DFT results

Crystal; Symmetry; Theory; Static powder d_eff [pm/V]; Maximum static SHG coefficient for parallel polarizations [pm/V]
As1 B1 F4 Zn2; Cc; r2SCAN, static, by perturbation theory; 3.66; 6.52